Computed values

* Ni6Cu5Al (Immm): EAM (force field) B0 124 GPa
* hexagonal Ni6Si2P (P-62m): r²SCAN density of states at the Fermi level 0.21 per eV per atom
* monoclinic La2Rh2Zn (C2/c): r²SCAN average Bader volume per La atom 22.4 Å3, average Bader volume per Rh atom 23.4 Å3, average Bader volume per Zn atom 18.4 Å3
* tetragonal W8Hg (I4/mmm): GGA-PBEsol average volume per atom 16.1 A^3/atom
* Cu2ZnGeSe2S2 (Pmn21): r2SCANh (remark: without LO-TO splitting) highest optical phonon frequency at Γ 377 1/cm
* tetragonal RuCo3Al4 (P4/mmm): SCAN D(E) averaged from about 0.2 eV below to about 0.2 eV above EF 0.306 states/eV per atom
* triclinic LiSrLa7Co2O16 (P1): r2SCAN+U Weiss constant θ 1.5 K
* Nb12SnSb3 (Pmmm): r²SCAN density of states at the Fermi level 0.76 per eV per atom
* tetragonal In2TeSe4 (I4/m), electron transport: r2SCAN+SOC thermopower S with 1e+18 carriers/cm³ at 900 K -597 μV K⁻¹, thermopower S with 1e+19 carriers/cm³ at 900 K -400 μV K⁻¹, thermopower S with 1e+20 carriers/cm³ at 900 K -217 μV K⁻¹, thermopower S with 1e+21 carriers/cm³ at 900 K -103 μV K⁻¹
* orthorhombic TiWPt2Al4 (Pmm2), In_{Al} (site 2 of 4), 1 in 16: r2SCAN+SOC (remark: doubtful: it includes the strain energy of another functional's geometry) energy of substitution 1.35 eV
* orthorhombic Sr3AlP3 (Cmce), P_{Al}, in the growth that favours it most: r2SCAN+rVV10 with HSE06 band edges (remark: further charges may be stable) formation energy at the VBM for charge state +2 -0.35 eV, formation energy at the VBM for charge state +1 0.64 eV, formation energy at the VBM for charge state 0 1.52 eV, formation energy at the VBM for charge state -1 3.15 eV, formation energy at the VBM for charge state -2 4.96 eV
* tetragonal Zr3GeO8 (I-42m), electron transport: PBEsol on HSE06 bands+SOC (remark: Along at least one direction, the mobility isn't converged; The power factor isn't converged with the carriers' mesh of wavevectors) conductivity effective mass along a at 300 K 1.1 m_e, m*_cond (∥ c, 300 K) 3.6 m_e
* monoclinic Eu2ZnNiO6 (P21/c): r2SCAN+U hole effective density of states (Nv) at 300 K 1.1e+21 per cm³, VB1–VB2 splitting in the spin channel of the VBM 0.00 eV, depth of the opposite-spin valence-band top below the VBM 0.27 eV
* Hf2Pd2Ag (P4/mbm): r²SCAN B0 146 GPa
* ScCuB (Cmcm): GAM (remark: doubtful: it includes the strain energy of another functional's geometry) formation enthalpy -0.23 eV atom⁻¹
* Be2GaSi2N5 (Cc), (010) surface: r²SCAN surface energy γ 2.10 J/m^2